| Compound | Space group | Theory | Result |
|---|---|---|---|
| YGa3N4 | Cmmm | PET-MAD-S 1.6 (machine-learned potential) | unit cell volume 171.5 Å³; number of atoms in the cell 16 |
| PuRuAsH2 | Cmcm, No. 63 | r2SCAN | unit cell volume (20 atoms) 248.6 Å³ |
| rock-salt scandium phosphide | Fm-3m, No. 225 | MS2 | unit cell volume 150.5 Å³; number of formula units Z 4 |
| PbCaTi2O6 | P4/mmm | PBEsol | unit cell volume (Z = 1) 116.8 Å³; volume per atom 11.68 Å³ |
| AlNbO4 (aluminum niobate) | P-4m2, No. 115 | SevenNet-0 (machine-learned potential) | unit cell volume (Z = 1) 60.32 Å³ |
| Bi2S3 (bismuth sulfide) | C2/c, No. 15 | PET-OMat-S+D3(BJ) (machine-learned potential) | unit cell volume 542.8 Å³; number of formula units Z 4 |
| Sc2AgIn5 intermetallic | Pbam, No. 55 | r2SCAN | unit cell volume (16 atoms) 346.4 Å³; volume per atom 21.65 Å³ |
| NiSn4 intermetallic | P3121, No. 152 | r2SCAN | unit cell volume 343.7 Å³; number of atoms in the cell 15 |